Ba2GaGeN [P21/m] | hybrid DFT (HSE06) | electron band mass: 0.47 mₑ
Na3CrH6 [R-3] | DFT (r2SCAN) | electron band mass: 0.96 mₑ